First-principles data

According to r2SCAN meta-GGA, CaB₂S₄ in Cccm, #66 has a B/G ratio of 1.54, a compressional wave velocity of 6.33 km s⁻¹, a vt of 3.73 km s⁻¹, a mean acoustic wave velocity of 4.13 km s⁻¹, a ΘD of 469 K and a glass limit of κ_lat of 1.1 W/(m K).